Computed values

r²SCAN predicts that MnNi2 in I4_1/amd, no. 141 has a r2SCAN saturation magnetization μ_0M_s of 1.66 T.
r²SCAN predicts that ThFe4Ni8 in I4/mmm has a r2SCAN saturation magnetization μ_0M_s of 1.08 T, a magnetic anisotropy field μ₀H_K calculated self-consistently with r²SCAN of 1.8 T, a (BH)max upper limit (r2SCAN, self-consistent) of 233 kJ/m³ and a dimensionless magnetic hardness calculated self-consistently with r²SCAN of 0.91.